DFT results

We ran r2SCAN+U on CeZnB5O10 (P21/c) and found that its cell volume V is 631.7 Å³ and its number of formula units Z is 4.
When RbPrO2 (R-3m) is calculated with SevenNet-0 (machine-learned potential), the cell volume V (hexagonal axes, Z = 3) is 235.6 Å³ and the volume per atom is 19.63 Å³.
When rhombohedral Sc₂(CN₂)₃ (R3̄c, #167) is calculated with r2SCAN, the cell volume V (hexagonal axes) is 890.3 Å³ and the number of formula units Z is 6.
We ran r2SCAN on rhombohedral TlIn₃Ge₄O₁₄ (R3̄m, #166) and found that its cell volume V (hexagonal axes) is 702.2 Å³ and its number of formula units Z is 3.
We ran PET-MAD-S 1.6 (machine-learned potential) on monoclinic ZrTa₅C₆ (C2/m, #12) and found that its cell volume V is 273.6 Å³ and its number of formula units Z is 2.
When trigonal Ti₈Al₄CN₃ (P3̄m1, #164) is calculated with r2SCAN, the cell volume V (16 atoms) is 212.0 Å³ and the volume per atom is 13.25 Å³.
When orthorhombic Ti₃Ir (Cmcm, #63) is calculated with PET-OMAD-S (machine-learned potential), the cell volume V (Z = 4) is 242.5 Å³.
We ran HSE06 on Li6PO5I (F-43m) and found that its cell volume V (52 atoms) is 592.4 Å³.